[r2SCAN] K2Na(O2)4 in P-1: K-site Vzz = 0.62 ×10²¹ V/m², electric field gradient asymmetry η at the potassium nucleus = 0.71, size of the K NMR quadrupolar coupling CQ = 0.908 MHz, highest K NQR frequency = 0.490 MHz, Na-site Vzz = 0.58 ×10²¹ V/m², electric field gradient asymmetry η at the sodium nucleus = 0.70
[HSE06] ordered LiTa0.5Nb0.5O3 in R3, H interstitial: (0/+1) defect level above the top of the valence band = 4.31 eV, (0/+1) defect level below the bottom of the conduction band = 0.84 eV, (−1/0) defect level above the top of the valence band = 4.72 eV, (−1/0) defect level below the bottom of the conduction band = 0.43 eV
[r2SCAN] Ni3Cu in Pnma: electron occupation of the 3d subshell per nickel atom = 8.8, DOS-weighted average of E − EF over occupied Ni 3d states = -2.10 eV, electron occupation of the 3d subshell per copper atom = 9.7, DOS-weighted average of E − EF over occupied Cu 3d states = -3.03 eV
[TASK] ordered Cs0.25Rb0.75GdTe2 in R-3m: theoretical energy gap = 2.09 eV
[HSE06] Ag2ZnIn2S5 in Cm, Mg on In's site, site 2a at 0.81 0 0.8: (−1/0) defect level above the top of the valence band = 0.11 eV, (−1/0) defect level below the bottom of the conduction band = 1.13 eV
[r²SCAN+rVV10 shifted to the HSE06 gap] Rb3Ca2Br3Cl4 in Immm: refractive index in the long-wavelength limit = 1.63, optical dielectric constant = 2.67, refractive index at 589 nm = 1.66, static electronic birefringence = 0.012, birefringence at 589 nm = 0.014, Abbe number = 40
[r²SCAN+D3(BJ)] BeLa3AlS7 in P6_3, Sn-on-Al substitution, sublattice concentration 1/4: net μ_spin per cell = 1 Bohr magnetons, maximum local spin moment = 0.229 Bohr magnetons
[r²SCAN+rVV10] Sc2SbTe3 in C2/m: formation energy from the elements = -1.17 eV atom⁻¹
[r2SCAN] melilite-type Ho2Be2SiO7: Ho RMS displacement per axis at 0 K = 0.030 Å, Be RMS displacement per axis at 0 K = 0.056 Å, Si RMS displacement per axis at 0 K = 0.038 Å, O RMS displacement per axis at 0 K = 0.052 Å
[r²SCAN+rVV10] RbNa3Ag2Sb2 in Pm: Rb-site Vzz = -3.38 ×10²¹ V/m², electric field gradient asymmetry η at the rubidium nucleus = 0.28, size of the Rb NMR quadrupolar coupling CQ = 10.9 MHz, highest Rb NQR frequency = 5.53 MHz, Ag-site Vzz = -17.8 ×10²¹ V/m², electric field gradient asymmetry η at the silver nucleus = 0.36
[r²SCAN+rVV10] CeTeI in Pmmn: theoretical energy gap = 0.98 eV
[r²SCAN+rVV10 shifted to the HSE06 gap] AgSeO3 in C2/m: refractive index in the long-wavelength limit = 2.42, optical dielectric constant = 5.84, static electronic birefringence = 0.262, birefringence at 589 nm = 0.978, optical absorption edge at 1 μm⁻¹ (direct transitions only) = 1.61 eV
[r²SCAN+rVV10] (130)-oriented ThSn2 surface in Cmcm: work function φ = 3.85 eV
[r²SCAN+rVV10] Rb2CaZnAs2 in Ibam: Rb-site Vzz = -4.02 ×10²¹ V/m², electric field gradient asymmetry η at the rubidium nucleus = 0.41, size of the Rb NMR quadrupolar coupling CQ = 13.0 MHz, highest Rb NQR frequency = 6.66 MHz, Ca-site Vzz = 3.43 ×10²¹ V/m², electric field gradient asymmetry η at the calcium nucleus = 0.04
[HSE06] ordered PbZr0.75Ti0.25O3 in P1, Gd-on-Pb substitution, 1a site at (0, 0, 0) (remark: further charges may be stable; 4f levels left out): (0/+1) defect level above the top of the valence band = 3.19 eV, (0/+1) defect level below the bottom of the conduction band = 0.78 eV
[r2SCAN] Co2RuIr9 in P4/mmm: largest sphere-integrated spin magnetic moment = 2.05 Bohr magnetons